GaBN2 [P3m1], -1% biaxial strain in the (0001) plane by PBEsol → unit-cell edge length a 2.845 angstrom, c lattice constant 4.799 angstrom, mass density 5.359 g/cm3, avg. NN distance r$_{NN}$ 1.645 angstrom, shortest center-to-vertex distance in the N coordination polyhedron 1.505 angstrom, first-shell N bond distance (max.) 1.924 angstrom
1T-hafnium(IV) sulfide [P$\bar{3}$m1], interstitial sulfur, optimal growth conditions for forming the defect by r2SCAN+rVV10 with HSE06 band edges → ΔH$_f$ (E$_F$ = E$_{VBM}$ + E$_g$/2) 1.53 eV
ZrNi2Ga5 [I4/mmm] by r2SCAN → volume per atom 14.5 Å³ per atom
ZrReS$_4$ [Cm] by r2SCAN+D3(BJ) → softest optical mode frequency at q = 0 (negative if unstable) 126.1 cm^-1
La$_6$TcBr$_{10}$ [P$\bar{1}$] by r2SCAN+rVV10 → energy separation to the next valence band of the same spin 0.01 eV
CaBi$_2$O$_6$ [P4$_2$/mnm] by r2SCAN with spin–orbit coupling (remark: The undoped crystal's own electrons and holes change the coefficient by 10 μV/K or more up to 10¹⁹ per cm³ at 300 K, up to 10²⁰ at 600 K and up to 10²¹ at 900 K, and the second set's often at heavier doping and lower temperature too. Those values, of which some even have their sign reversed, hang on the gap, and on giving electrons and holes the same relaxation time. r2SCAN usually makes a gap too narrow. HSE06 gives these bands a gap of 0.99 eV) → σ$_{aa}$/τ at zero doping and T = 300 K 0.17 ×10¹⁸ per Ω m s, σ$_{aa}$/τ at zero doping and T = 600 K 1.3 ×10¹⁸ per Ω m s, σ$_{aa}$/τ at zero doping and T = 900 K 3.2 ×10¹⁸ per Ω m s, intrinsic electrical conductivity in the c direction divided by the relaxation time at 300 K 0.17 ×10¹⁸ per Ω m s, intrinsic electrical conductivity in the c direction divided by the relaxation time at 600 K 1.4 ×10¹⁸ per Ω m s, intrinsic electrical conductivity in the c direction divided by the relaxation time at 900 K 3.4 ×10¹⁸ per Ω m s
La2Pt4AlSn3 [P-4m2] by r2SCAN → bare intraband plasma frequency ħω_p 4.21 eV, lowest unscreened intraband plasma energy over electric-field directions 2.61 eV, lowest bulk plasmon energy 12.87 eV, solar-weighted absorptance of an optically thick sample 43 %, luminous transmittance T$_{lum}$ for a 10 nm thin film 34 %, spectral width of the hyperbolic regime 0.00 eV
ZrTiAg [P4/nmm] by vdW-DF2 → density of states N(E) averaged over approximately E$_F$ ± 0.2 eV 0.779 states/eV per atom
Y$_2$ScAg$_6$ [C2/m] by r2SCAN → average QTAIM atomic volume of Y 15.6 Å³, average QTAIM atomic volume of Sc 12.3 Å³, average QTAIM atomic volume of Ag 23.7 Å³
Ca$_2$Pd$_9$As$_3$ [C2/c] by r2SCAN → occupation n_4d per Pd atom 9.3, centre of gravity of the occupied Pd 4d states with respect to the Fermi energy -2.99 eV, occupation n_4s per As atom 1.6, centre of gravity of the occupied As 4s states with respect to the Fermi energy -12.11 eV, occupation n_4p per As atom 3.6, centre of gravity of the occupied As 4p states with respect to the Fermi energy -4.57 eV
Ta$_2$FeNiSn$_2$ [I$\bar{4}$2d] by r2SCAN → EFG V$_{zz}$ (Ta) -7.47 ×10²¹ V/m², EFG asymmetry parameter η at the Ta site 0.82, magnitude of the Ta quadrupole coupling constant 572 MHz, highest nuclear quadrupole resonance frequency of tantalum 114 MHz, EFG V$_{zz}$ (Fe) 0.79 ×10²¹ V/m², EFG asymmetry parameter η at the Fe site 0.00
Ca$_2$PdRuO$_6$ [C2/m] by r2SCAN → calcium 3d density of states at the Fermi energy per eV per calcium atom 0.007, palladium 4d density of states at the Fermi energy per eV per palladium atom 0.27, ruthenium 4d density of states at the Fermi energy per eV per ruthenium atom 0.36, oxygen 2p density of states at the Fermi energy per eV per oxygen atom 0.069
lanthanum yttriate [P$\bar{3}$m1], +2% [0001] uniaxial strain by PBEsol → volume per atom 14.8 Å³ per atom
AlSiP [R3m] by r2SCAN → Fröhlich effective mass for holes 0.52 m_e, Fröhlich effective mass for electrons 0.56 m_e
Ir$_7$Al [Fm$\bar{3}$m] by r2SCAN → density of electronic states at ε$_F$ 0.64 per eV per atom
layered perovskite Rb$_2$NiF$_4$ by r2SCAN+U → EFG V$_{zz}$ (Rb) 0.063 ×10²¹ V/m², EFG asymmetry parameter η at the Rb site 0.00, magnitude of the Rb quadrupole coupling constant 0.204 MHz, highest nuclear quadrupole resonance frequency of rubidium 0.102 MHz, EFG V$_{zz}$ (Ni) -3.39 ×10²¹ V/m², EFG asymmetry parameter η at the Ni site 0.00